DFT results

Within r2SCAN, Sr2PdZn3 (Fmmm) is found to have an interband contribution to ε_2 at 0.5 eV of 96, an interband contribution to ε_2 at 0.75 eV of 32, an interband contribution to ε_2 at 1 eV of 14, an interband contribution to ε_2 at 1.25 eV of 17, an interband contribution to ε_2 at 1.5 eV of 21 and an interband contribution to ε_2 at 2 eV of 8.2.